According to RPBE, Si substituting for N in In3AlNSb3 (space group R3m) (at a (0001) biaxial strain of +1.2% (ordered structure's axes), site fraction 1/4) (remark: doubtful: it includes the strain energy of another functional's geometry) has a substitution energy of -0.03 eV.

At the r²SCAN level, the (100) surface of WTiO4 (space group Imm2) (8.0 Å film) (remark: doubtful: it includes the strain energy of another functional's geometry) shows a surface energy of 0.58 J/m².

At the GGA-PBEsol level, AlNb (space group P-3m1) shows a volume of 17.0 Å³ per atom.

In the lab, SiC (3C, F-43m) at ambient pressure shows a hole mass of 0.45 m_e. At the GGA-PBE level, 3C-SiC (at 5 GPa) shows a hole mass (harmonic mean over directions) of 0.493 m_e.

According to r²SCAN, MnCuTe2 (space group Pca21) has a density of 5.59 g/cm³, an energy above competing phases of 52 meV/atom, a cohesive energy of 3.20 eV/atom and a states at Fermi level of 0.41 per eV per atom.

At the GGA-PBE level, a (010)-oriented surface of ZrHfO4 (space group P21/m) (film thickness 7.1 Å) shows a calculated smallest direct gap of 3.640 eV.

According to derived from perturbation theory for the dielectric response (r2SCAN), Pd2CsSe3 (space group R-3m) has a largest principal refractive index of 3.56 and a mean Born charge of Pd of 0.87 e.

According to r2SCAN+U, VOF (space group Pmn21) has a magnetic moment of 0.67 μB per atom.

At the GGA-PBEsol level, AlBe2La (space group R3m) shows a volume of 17.8 Å³ per atom.

According to r2SCAN+rVV10, Co2SiSe3 (space group P21) has a magnetic moment of 0.00 μB per atom.

According to r²SCAN, RhCs2F7 (space group Fmmm) has a density of 4.33 g/cm³, an energy above competing phases of 92 meV/atom, a cohesive energy of 3.46 eV/atom and a states at Fermi level of 0.87 per eV per atom.

At the LDA (VWN) level, rock-salt TaC (at 6 GPa) shows a density of states within about 0.2 eV of the Fermi level of 0.306 states/eV per atom and a mean Fermi velocity of 9.814 10⁵ m/s.

At the r2SCAN+rVV10 level, TaBr2F2 (space group Pc) shows a density of 5.12 g/cm³, an energy above competing phases of 205 meV/atom and a cohesive energy of 4.63 eV/atom.

According to r2SCAN+rVV10, defect chalcopyrite Al2HgSe4 has a mass of the electrons' large polaron of 0.222 mₑ, a Fröhlich coupling α of the electrons of 0.75 and a binding of the electrons' large polaron of 16.7 meV.

At the GGA-PBEsol level, Cd2BaP2 (space group P-3m1) shows a lowest optical phonon at the zone centre (negative if imaginary) of 67.25 cm⁻¹, a mean lattice thermal conductivity at 300 K of 5.147 W/(m K), a lattice thermal conductivity across the c axis at 300 K of 5.727 W/(m K), a lattice thermal conductivity along the c axis at 300 K of 3.989 W/(m K) and a mean lattice thermal conductivity at 300 K with a single isotope of each element of 5.342 W/(m K).

Experimentally, Al2Si2O7 (metakaolinite) has a density of 2.6 g/cm³ (298 K). According to r²SCAN, Al2Si2O7 (space group P-1) (no spin) has a density of 3.22 g/cm³ and a cohesive energy of 6.43 eV/atom.